DFT results

1. ZnSe<sub>0.875</sub>Te<sub>0.125</sub>/GaAs heterojunction on a (110) GaAs substrate: HSE06+SOC valence band offset of ZnSe<sub>0.875</sub>Te<sub>0.125</sub> with respect to GaAs -0.667 eV, theoretical energy gap of ZnSe<sub>0.875</sub>Te<sub>0.125</sub> 2.082 eV, theoretical energy gap of GaAs 1.304 eV
2. ZnAlON (space group Pmm2), temperature: 300, grain: 20: Boltzmann equation in PET-MAD, on a structure that the potential relaxed and DFT didn't Tr(κ<sub>L</sub>)/3 at room temperature (BTE, ML interatomic potential) 48.82 W m-1 K-1, MLIP-BTE lattice thermal conductivity κ<sub>L</sub> in the best-conducting direction at room temperature 61.72 W m-1 K-1, Boltzmann-transport lattice thermal conductivity κ<sub>l</sub> along the poorest-conducting direction at room temperature from a machine-learned force field 33.50 W m-1 K-1, MLIP-based Boltzmann-transport lattice thermal conductivity anisotropy (highest/lowest direction) at room temperature 1.84, κ<sub>L</sub>,avg (300 K, isotopically pure, BTE, MLIP) 52.39 W m-1 K-1, mean frequency-normalised phonon linewidth at room temperature from MLIP-based Boltzmann transport 0.84 %
3. CaPtP2O7 (space group Imma): r2SCAN mean polar LO phonon energy 45 meV
4. non-crystalline O-Te (33.3 at.% Te, balance O), N interstitial defect, site average: HSE06 (remark: this method failed its lab check; a learned potential made the glass) (0/+) charge transition level above the VBM 1.80 eV, donor ionization energy (0/+) 2.12 eV, acceptor ionization energy (−/0) 1.87 eV, (−/0) charge transition level below the CBM 2.05 eV, (3−/2−) charge transition level above the VBM 1.10 eV, (3−/2−) charge transition level below the CBM 2.82 eV
5. orthorhombic Mg2 N3 Ta1 (space group Cmc2<sub>1</sub>): r2SCAN electron Fröhlich parameter α<sub>e</sub> 1.28, binding energy of the electron polaron 115 meV, m*<sub>pol</sub> (electron) 1.3 mₑ, valence-band Fröhlich constant 1.93, stabilisation energy of the hole polaron 175 meV, effective mass of the hole polaron 3.2 mₑ
6. hexagonal Cu1 Ge1 La3 S7 (space group P6<sub>3</sub>): r2SCAN (remark: signs depend on the cell's orientation) electronic part of the linear electro-optic coefficient r<sub>33</sub> 0.32 pm/V, electronic part of the linear electro-optic coefficient r<sub>51</sub> -0.51 pm/V, electronic part of the linear electro-optic coefficient r<sub>13</sub> -0.49 pm/V, electronic part of the linear electro-optic coefficient r<sub>41</sub> 0.00 pm/V
7. SrCu2SiAs (space group I4mm): PET-OMAD-S (machine-learned potential) single-crystal elastic constant C44 54.31 GPa, Poisson's ratio ν<sub>H</sub> in the Hill approximation 0.249, polycrystalline P-wave velocity 4.945 km/s, polycrystalline transverse sound velocity 2.859 km/s, θ<sub>D</sub> from elastic constants 364.9 K
8. orthorhombic Ba2 S3 Se1 Zr1 (space group Immm): r²SCAN+rVV10 m<sub>h</sub>* along c 0.53 mₑ, hole effective mass along b 1.4 mₑ, a-axis hole effective mass 2.0 mₑ
9. non-crystalline SiN (atomic ratio Si:N = 42.9:57.1), substitutional I impurity at the N site, average over defect sites, Fermi energy at E<sub>v</sub>, elemental references crystalline I2 and isolated N<sub>2</sub> molecules: r2SCAN (remark: the same calculation in HSE06 failed its lab check in oxides; a learned potential made the glass; a lower structure may be missing) E<sub>f</sub> (q = +2) 4.84 eV, E<sub>f</sub> (q = +1) 5.86 eV, E<sub>f</sub> (q = 0) 6.50 eV, E<sub>f</sub> (q = -1) 8.61 eV
10. monoclinic Fe5 Rh6 V1 (space group P2/m): r2SCAN volume per atom 13.4 Å^3/atom
11. Sr2Fe2OSe2F2 (space group I4/mmm), (100) surface, 6.0 Å film: r2SCAN E<sub>surf</sub> 0.92 J m⁻²
12. cubic Br6 Ca1 Cs2 Ge1 (space group Fm-3m): r²SCAN+rVV10 volume per atom 35.0 Å^3/atom
13. rhombohedral Na1 Pa1 Se2 (space group R-3m): r²SCAN+rVV10 6d orbital population per Pa atom (occupied states) 2.6, 5f orbital population per Pa atom (occupied states) 1.8, DOS-weighted average of E − E<sub>F</sub> over occupied Pa 5f states -1.02 eV, 4p orbital population per Se atom (occupied states) 4.6, DOS-weighted average of E − E<sub>F</sub> over occupied Se 4p states -3.88 eV
14. tetragonal Ru1 Sn4 Sr1 (space group I4/mcm): r2SCAN magnitude of e²qQ/h at the Ru site 4.80 MHz, frequency of the uppermost Ru NQR line 1.44 MHz, principal component of the electric field gradient at the tin site 14.8 ×10²¹ V/m², EFG asymmetry parameter η at the Sn site 0.48
15. SrSb2F10 (space group Cc): r²SCAN+rVV10 ΔE<sub>f</sub> -2.95 eV/atom
16. Y3Co8Ga (space group R3m): r2SCAN Fermi-level density of states 0.92 per eV per atom